First-principles data

Q: What does PBEsol+DMFT give for PdO₂F₅ (P1, No. 1) (pressure: 0.5 GPa)?
A: The linear specific heat coefficient γ is 37.192 mJ/(mol K²).

Task: estimate the r2SCAN result for Cu3SeS2 (Cmcm).
Answer: distance to the convex hull 68 meV atom⁻¹, cohesive energy 3.55 eV per atom, N(E_F) 0.28 per eV per atom, bare linear specific-heat coefficient γ_b 3.96 mJ/(mol K²) and D_calc 5.14 g/cm^3